DFT results

compound; space group; theory; remark; result
Ge9Si; I-4, #82; DFT-r2SCAN; -; total magnetic moment 0.00 μB per formula unit
Li2NiO2; P-3m1; DFT-PBEsol; other calculations of this phase find no net moment; magnetic moment 2.0 μB per formula unit